Computed values

* GaPaV2O8 (Cmmm): DFT (r2SCAN) VB1–VB2 splitting in the spin channel of the VBM 0.13 eV
* Zr3NiO (Cmcm), +1.5% biaxial strain in the (010) plane: DFT (r2SCAN) lowest zone-center optical phonon frequency (negative if imaginary) 90.01 cm-1
* A15 Ta3Au (Pm-3n), +1% biaxial strain in the (001) plane: DFT (PBEsol) lowest zone-center optical phonon frequency (negative if imaginary) 68.53 cm-1
* YAl3N4 (Cm): DFT (r2SCAN) CBM effective mass 0.30 m_0
* La7Ir2Sn2 (Imm2): DFT (r2SCAN) total spin magnetic moment with spin-orbit coupling 1.96 μB per formula unit
* ZrTiN2 (P4/mmm): DFT (r2SCAN) ρ(300 K) 25.0 μΩ·cm
* interface of GaP0.375As0.625 with In0.25Al0.375Ga0.375As0.375P0.625, coherently strained to (001)-oriented GaAs: HSE06 with spin–orbit coupling VBO (first layer relative to the second layer) 0.370 eV, calculated band gap of the first layer 1.605 eV, calculated band gap of the second layer 2.003 eV
* EuFeTeO6 (P-31c), at 300 K: r²SCAN+U median mean free path (MFP) of heat-conducting phonons 21 nm, median heat-carrier speed 2.8 km/s, κ-weighted median phonon relaxation time 7.6 ps
* K2NaGaBr4 (P2/m): r²SCAN+rVV10 average Bader volume of K 21.4 Å^3, average Bader volume of Na 10.2 Å^3, average Bader volume of Ga 24.4 Å^3, average Bader volume of Br 43.5 Å^3
* HfCo4Ga (F-43m): DFT (r2SCAN) d ln M/d ln V 3.17, bulk modulus of elasticity 127 GPa
* Pd6AuAs (C2/m): DFT (r2SCAN) resistivity–mean free path product along the worst axis 14.5 ×10⁻¹⁶ Ω m²
* KBiHgSe3 (P21/m): r²SCAN+rVV10 occupied Hg 5d band center relative to the valence band maximum -6.38 eV, 4p orbital population per Se atom (occupied states) 4.8, occupied Se 4p band center relative to the valence band maximum -1.65 eV